* HfMoPt4 (Pmmm, orthorhombic): DFT-PBEsol unit cell volume 93.82 Å³, number of atoms in the cell 6
* ZrPt6Cu5 (Cmmm): DFT-r2SCAN unit-cell volume (24 atoms) 341.0 Å³, volume per atom 14.21 Å³
* CuCr2O6 (P-1, triclinic): r²SCAN+U unit-cell volume 109.6 Å³, number of atoms in the cell 9
* KInVCl6 (P-31c, trigonal): r²SCAN+U+rVV10 volume of the unit cell (Z = 2) 493.2 Å³, volume per atom 27.40 Å³
* WSeO6 (P21, monoclinic): PET-OMat-S (machine-learned potential) cell volume V 217.5 Å³, number of atoms in the cell 16
* GaAlPSb (R3m, rhombohedral): DFT-PBE cell volume (hexagonal axes, 24 atoms) 614.1 Å³
* hafnium diselenide (R-3m, rhombohedral): r²SCAN+D3(BJ) volume of the unit cell (hexagonal axes) 231.2 Å³, number of atoms in the cell 9, volume per atom 25.69 Å³
* HfZrO4 (I-4m2): DFT (LDA) cell volume (12 atoms) 163.7 Å³
* Zr2PdBi3 (P-4m2, tetragonal): optB88-vdW unit cell volume (Z = 1) 147.5 Å³
* Rh3Nb4O14 (P42/mnm): DFT-r2SCAN unit cell volume (42 atoms) 474.2 Å³, volume per atom 11.29 Å³
* potassium phosphide (P63/mmc, hexagonal): DFT (LDA) cell volume (Z = 2) 257.5 Å³, volume per atom 32.19 Å³
* GaSnBi (I4mm, tetragonal): DFT-PBEsol volume of the unit cell 149.3 Å³, number of formula units Z 2